DFT results

| formula | symmetry | method | result |
|---|---|---|---|
| Mn5AuCl12 | C2/m | r2SCAN+U+rVV10 | 5d orbital population per Au atom (occupied states) 9.4; barycentre of the filled part of the Au 5d band referenced to the valence band edge E<sub>v</sub> -2.95 eV; 3d orbital population per Mn atom (occupied states) 5.2; barycentre of the filled part of the Mn 3d band referenced to the valence band edge E<sub>v</sub> -3.08 eV; 3p orbital population per Cl atom (occupied states) 5.6; barycentre of the filled part of the Cl 3p band referenced to the valence band edge E<sub>v</sub> -2.88 eV |
| Bi<sub>2</sub>HgF<sub>12</sub> | P-1 | r2SCAN+rVV10 | 2p orbital population per F atom (occupied states) 5.5; barycentre of the filled part of the F 2p band referenced to the valence band edge E<sub>v</sub> -1.72 eV |
| La2Rh3Bi5 | Cmc21 | r2SCAN+rVV10 | 6s orbital population per Bi atom (occupied states) 1.7; centroid of the occupied Bi 6s PDOS (E<sub>F</sub> = 0) -11.40 eV; 6p orbital population per Bi atom (occupied states) 3.1; centroid of the occupied Bi 6p PDOS (E<sub>F</sub> = 0) -3.49 eV |
| RbNaZn<sub>3</sub>O<sub>4</sub> | Cm | DFT-r2SCAN | 4p orbital population per Rb atom (occupied states) 6.0; barycentre of the filled part of the Rb 4p band referenced to the valence band edge E<sub>v</sub> -10.13 eV; 3d orbital population per Zn atom (occupied states) 9.9; barycentre of the filled part of the Zn 3d band referenced to the valence band edge E<sub>v</sub> -4.90 eV; 2p orbital population per O atom (occupied states) 5.4; barycentre of the filled part of the O 2p band referenced to the valence band edge E<sub>v</sub> -2.32 eV |
| Rb<sub>4</sub>PaNp<sub>3</sub>Te<sub>8</sub> | R-3m | r2SCAN+rVV10 | 5f orbital population per Np atom (occupied states) 4.2; centroid of the occupied Np 5f PDOS (E<sub>F</sub> = 0) -1.55 eV; 5s orbital population per Te atom (occupied states) 1.7; centroid of the occupied Te 5s PDOS (E<sub>F</sub> = 0) -11.49 eV; 5p orbital population per Te atom (occupied states) 4.7; centroid of the occupied Te 5p PDOS (E<sub>F</sub> = 0) -3.16 eV |
| Y2In3Sn | Pmm2 | DFT-r2SCAN | 4d orbital population per Y atom (occupied states) 2.2; centroid of the occupied Y 4d PDOS (E<sub>F</sub> = 0) -2.24 eV; 5s orbital population per In atom (occupied states) 1.1; centroid of the occupied In 5s PDOS (E<sub>F</sub> = 0) -6.30 eV; 5p orbital population per In atom (occupied states) 2.1; centroid of the occupied In 5p PDOS (E<sub>F</sub> = 0) -3.31 eV |
| Sc<sub>6</sub>Fe<sub>2</sub>Zn | Immm | DFT-r2SCAN | 3d orbital population per Sc atom (occupied states) 1.9; centroid of the occupied Sc 3d PDOS (E<sub>F</sub> = 0) -1.25 eV; 3d orbital population per Fe atom (occupied states) 6.9; centroid of the occupied Fe 3d PDOS (E<sub>F</sub> = 0) -2.30 eV; 3d orbital population per Zn atom (occupied states) 9.9; centroid of the occupied Zn 3d PDOS (E<sub>F</sub> = 0) -6.91 eV |
| RbTl2VSe4 | I-42m | r2SCAN+rVV10 | 4p orbital population per Rb atom (occupied states) 6.0; barycentre of the filled part of the Rb 4p band referenced to the valence band edge E<sub>v</sub> -10.28 eV; 6s orbital population per Tl atom (occupied states) 1.8; barycentre of the filled part of the Tl 6s band referenced to the valence band edge E<sub>v</sub> -4.06 eV; 6p orbital population per Tl atom (occupied states) 1.1; 3d orbital population per V atom (occupied states) 3.7 |
| Gd<sub>4</sub>C<sub>2</sub>Br<sub>3</sub> | Pnma | DFT-r2SCAN | 5d orbital population per Gd atom (occupied states) 1.9; centroid of the occupied Gd 5d PDOS (E<sub>F</sub> = 0) -3.26 eV; 4f orbital population per Gd atom (occupied states) 7.0; centroid of the occupied Gd 4f PDOS (E<sub>F</sub> = 0) -5.35 eV; 2p orbital population per C atom (occupied states) 3.3; centroid of the occupied C 2p PDOS (E<sub>F</sub> = 0) -2.03 eV |
| K<sub>2</sub>CrI<sub>4</sub> | I4/mmm | r2SCAN+U+rVV10 | 3p orbital population per K atom (occupied states) 6.0; centroid of the occupied K 3p PDOS (E<sub>F</sub> = 0) -14.63 eV; 3d orbital population per Cr atom (occupied states) 4.8; centroid of the occupied Cr 3d PDOS (E<sub>F</sub> = 0) -2.53 eV; 5p orbital population per I atom (occupied states) 5.6; centroid of the occupied I 5p PDOS (E<sub>F</sub> = 0) -2.88 eV |
| Ir<sub>2</sub>HfGa | I4/mmm | DFT-r2SCAN | 4p orbital population per Ga atom (occupied states) 2.3; centroid of the occupied Ga 4p PDOS (E<sub>F</sub> = 0) -4.30 eV |
| UTm₂Na₂S₆ | C2/m | DFT-r2SCAN | 5d orbital population per Tm atom (occupied states) 1.8; 6d orbital population per U atom (occupied states) 2.3; 5f orbital population per U atom (occupied states) 2.9; barycentre of the filled part of the U 5f band referenced to the valence band edge E<sub>v</sub> -0.70 eV; 3p orbital population per S atom (occupied states) 4.7; barycentre of the filled part of the S 3p band referenced to the valence band edge E<sub>v</sub> -2.74 eV |
| LaRhCN | P4/nmm | DFT-r2SCAN | 2p orbital population per C atom (occupied states) 2.7; centroid of the occupied C 2p PDOS (E<sub>F</sub> = 0) -6.04 eV; 2p orbital population per N atom (occupied states) 3.7; centroid of the occupied N 2p PDOS (E<sub>F</sub> = 0) -5.09 eV |
| FrCuInF<sub>6</sub> | Imma | DFT-r2SCAN | 3d orbital population per Cu atom (occupied states) 9.1; barycentre of the filled part of the Cu 3d band referenced to the valence band edge E<sub>v</sub> -2.13 eV; 5s orbital population per In atom (occupied states) 0.4; barycentre of the filled part of the In 5s band referenced to the valence band edge E<sub>v</sub> -6.93 eV; 5p orbital population per In atom (occupied states) 0.5; barycentre of the filled part of the In 5p band referenced to the valence band edge E<sub>v</sub> -5.37 eV |
| IrPd<sub>2</sub>Al<sub>8</sub> | C2/m | DFT-r2SCAN | 5d orbital population per Ir atom (occupied states) 8.3; centroid of the occupied Ir 5d PDOS (E<sub>F</sub> = 0) -3.80 eV; 4d orbital population per Pd atom (occupied states) 9.3; centroid of the occupied Pd 4d PDOS (E<sub>F</sub> = 0) -4.50 eV; 3p orbital population per Al atom (occupied states) 2.1; centroid of the occupied Al 3p PDOS (E<sub>F</sub> = 0) -4.35 eV |
| LaTiSbO<sub>6</sub> | Pna2<sub>1</sub> | DFT-r2SCAN | 5d orbital population per La atom (occupied states) 1.1; barycentre of the filled part of the La 5d band referenced to the valence band edge E<sub>v</sub> -2.52 eV; 4f orbital population per La atom (occupied states) 0.2; barycentre of the filled part of the La 4f band referenced to the valence band edge E<sub>v</sub> -1.55 eV; 3d orbital population per Ti atom (occupied states) 1.9; barycentre of the filled part of the Ti 3d band referenced to the valence band edge E<sub>v</sub> -2.83 eV |
| BaAcMnS<sub>4</sub> | Cmcm | DFT-r2SCAN | 5p orbital population per Ba atom (occupied states) 6.0; centroid of the occupied Ba 5p PDOS (E<sub>F</sub> = 0) -12.52 eV; 3d orbital population per Mn atom (occupied states) 5.3; centroid of the occupied Mn 3d PDOS (E<sub>F</sub> = 0) -3.60 eV; 6d orbital population per Ac atom (occupied states) 1.7; 5f orbital population per Ac atom (occupied states) 0.4 |
| MoNi<sub>2</sub>Pt<sub>9</sub> | P4/mmm | DFT-r2SCAN | 4d orbital population per Mo atom (occupied states) 5.1; centroid of the occupied Mo 4d PDOS (E<sub>F</sub> = 0) -3.57 eV; 3d orbital population per Ni atom (occupied states) 8.6; centroid of the occupied Ni 3d PDOS (E<sub>F</sub> = 0) -2.33 eV; 5d orbital population per Pt atom (occupied states) 8.9; centroid of the occupied Pt 5d PDOS (E<sub>F</sub> = 0) -3.74 eV |
| Mg<sub>3</sub>In<sub>2</sub>Sn<sub>4</sub> | C2/m | DFT-r2SCAN | 5s orbital population per In atom (occupied states) 1.5; centroid of the occupied In 5s PDOS (E<sub>F</sub> = 0) -4.84 eV; 5p orbital population per In atom (occupied states) 2.1; centroid of the occupied In 5p PDOS (E<sub>F</sub> = 0) -3.82 eV; 5s orbital population per Sn atom (occupied states) 1.7; centroid of the occupied Sn 5s PDOS (E<sub>F</sub> = 0) -6.85 eV |
| NbMo<sub>3</sub>Ga<sub>2</sub>C<sub>2</sub> | P3m1 | DFT-r2SCAN | 4p orbital population per Ga atom (occupied states) 2.1; centroid of the occupied Ga 4p PDOS (E<sub>F</sub> = 0) -3.51 eV; 2p orbital population per C atom (occupied states) 3.1; centroid of the occupied C 2p PDOS (E<sub>F</sub> = 0) -5.56 eV |
| EuCdP<sub>2</sub>O<sub>7</sub> | P-1 | DFT-r2SCAN | 5d orbital population per Eu atom (occupied states) 0.8; centroid of the occupied Eu 5d PDOS (E<sub>F</sub> = 0) -7.70 eV; centroid of the occupied Eu 4f PDOS (E<sub>F</sub> = 0) -0.10 eV; 4d orbital population per Cd atom (occupied states) 10; centroid of the occupied Cd 4d PDOS (E<sub>F</sub> = 0) -10.53 eV |
| La<sub>2</sub>YB<sub>10</sub>O<sub>19</sub> | C2 | DFT-r2SCAN | 5d orbital population per La atom (occupied states) 0.9; centroid of the occupied La 5d PDOS (E<sub>F</sub> = 0) -8.36 eV; 4f orbital population per La atom (occupied states) 0.3; centroid of the occupied La 4f PDOS (E<sub>F</sub> = 0) -3.31 eV; 4d orbital population per Y atom (occupied states) 1.2; centroid of the occupied Y 4d PDOS (E<sub>F</sub> = 0) -5.87 eV |
| Sr<sub>2</sub>CaAg | Pnma | DFT-r2SCAN | 4d orbital population per Ag atom (occupied states) 9.9; centroid of the occupied Ag 4d PDOS (E<sub>F</sub> = 0) -5.06 eV |
| MgGa<sub>2</sub>Se<sub>4</sub> | I-4 | r2SCAN+rVV10 | 4s orbital population per Ga atom (occupied states) 1.0; barycentre of the filled part of the Ga 4s band referenced to the valence band edge E<sub>v</sub> -6.83 eV; 4p orbital population per Ga atom (occupied states) 1.8; 4p orbital population per Se atom (occupied states) 4.7; barycentre of the filled part of the Se 4p band referenced to the valence band edge E<sub>v</sub> -1.96 eV |
| Ca2CuO2F2 | I4/mmm | r2SCAN+U | 3d orbital population per Cu atom (occupied states) 9.2; barycentre of the filled part of the Cu 3d band referenced to the valence band edge E<sub>v</sub> -4.04 eV; 2p orbital population per O atom (occupied states) 5.3; barycentre of the filled part of the O 2p band referenced to the valence band edge E<sub>v</sub> -2.65 eV; 2p orbital population per F atom (occupied states) 5.8; barycentre of the filled part of the F 2p band referenced to the valence band edge E<sub>v</sub> -4.68 eV |
| AgPtTe<sub>4</sub> | P2/m | r2SCAN+rVV10 | 4d orbital population per Ag atom (occupied states) 9.8; centroid of the occupied Ag 4d PDOS (E<sub>F</sub> = 0) -4.94 eV; 5d orbital population per Pt atom (occupied states) 8.9; centroid of the occupied Pt 5d PDOS (E<sub>F</sub> = 0) -4.13 eV; 5s orbital population per Te atom (occupied states) 1.9; centroid of the occupied Te 5s PDOS (E<sub>F</sub> = 0) -11.67 eV |
| CaMgPtGa | Cmc21 | DFT-r2SCAN | 5d orbital population per Pt atom (occupied states) 9.3; centroid of the occupied Pt 5d PDOS (E<sub>F</sub> = 0) -3.48 eV; 4s orbital population per Ga atom (occupied states) 1.5; centroid of the occupied Ga 4s PDOS (E<sub>F</sub> = 0) -6.36 eV; 4p orbital population per Ga atom (occupied states) 3.0; centroid of the occupied Ga 4p PDOS (E<sub>F</sub> = 0) -2.49 eV |
| NaCdAlF<sub>6</sub> | Pnma | DFT-r2SCAN | 4d orbital population per Cd atom (occupied states) 10; barycentre of the filled part of the Cd 4d band referenced to the valence band edge E<sub>v</sub> -4.39 eV; 3p orbital population per Al atom (occupied states) 0.5; barycentre of the filled part of the Al 3p band referenced to the valence band edge E<sub>v</sub> -3.11 eV; 2p orbital population per F atom (occupied states) 5.7; barycentre of the filled part of the F 2p band referenced to the valence band edge E<sub>v</sub> -1.60 eV |
| La4FeGa3O12 | P-1 | r2SCAN+U | 4s orbital population per Ga atom (occupied states) 0.5; barycentre of the filled part of the Ga 4s band referenced to the valence band edge E<sub>v</sub> -6.18 eV; 4p orbital population per Ga atom (occupied states) 0.7; barycentre of the filled part of the Ga 4p band referenced to the valence band edge E<sub>v</sub> -3.89 eV; 2p orbital population per O atom (occupied states) 4.9; barycentre of the filled part of the O 2p band referenced to the valence band edge E<sub>v</sub> -2.26 eV |
| CuAuIn<sub>2</sub>S<sub>4</sub> | Fmm2 | DFT-r2SCAN | 5p orbital population per In atom (occupied states) 1.5; 3p orbital population per S atom (occupied states) 4.7; barycentre of the filled part of the S 3p band referenced to the valence band edge E<sub>v</sub> -3.53 eV |
| Ti3CTe3 | P21/m | DFT-r2SCAN | 3d orbital population per Ti atom (occupied states) 2.8; centroid of the occupied Ti 3d PDOS (E<sub>F</sub> = 0) -2.36 eV; 2p orbital population per C atom (occupied states) 3.4; centroid of the occupied C 2p PDOS (E<sub>F</sub> = 0) -3.58 eV; 5s orbital population per Te atom (occupied states) 1.8; centroid of the occupied Te 5s PDOS (E<sub>F</sub> = 0) -11.36 eV |
| YSbAt<sub>6</sub> | C2 | r2SCAN+rVV10 | 4d orbital population per Y atom (occupied states) 1.8; barycentre of the filled part of the Y 4d band referenced to the valence band edge E<sub>v</sub> -2.18 eV; 5s orbital population per Sb atom (occupied states) 2.0; barycentre of the filled part of the Sb 5s band referenced to the valence band edge E<sub>v</sub> -8.32 eV; 5p orbital population per Sb atom (occupied states) 2.5; barycentre of the filled part of the Sb 5p band referenced to the valence band edge E<sub>v</sub> -3.43 eV |